Calculated properties

formula, symmetry, method, energy above hull [meV/atom], cohesive energy [eV/atom], states at Fermi level [per eV per atom], unenhanced Sommerfeld coefficient [mJ/(mol K²)], density [g/cm³], formation energy with spin-orbit coupling [eV/atom]
orthorhombic Pt4Rh3, #71, r2SCAN meta-GGA, 9, 5.60, 1.54, 25.34, 17.61, -0.025